Calculated properties

| Compound | Symmetry | Method | Isochoric molar heat capacity at 50 K [J/(mol K)] | Isochoric molar heat capacity at 100 K [J/(mol K)] | Isochoric molar heat capacity at 200 K [J/(mol K)] | Isochoric molar heat capacity at 298 K [J/(mol K)] | Isochoric molar heat capacity at 600 K [J/(mol K)] | Isochoric molar heat capacity at 1000 K [J/(mol K)] |
|---|---|---|---|---|---|---|---|---|
| Se2S | P1 | r2SCAN+rVV10 | 31.8 | 48.9 | 64.2 | 69.6 | 73.5 | 74.4 |
| LaCoIrO6 | P312 | r2SCAN+U | 29.7 | 67.5 | 130.5 | 168.3 | 207.0 | 217.8 |
| Ni2Co(PO4)2 | P2_1 | r2SCAN+U | 23 | 83 | 168 | 217 | 283 | 308 |
| Tl2Hg2PdCl8 | C2/m | r2SCAN+rVV10 | 166 | 239 | 292 | 308 | 320 | 322 |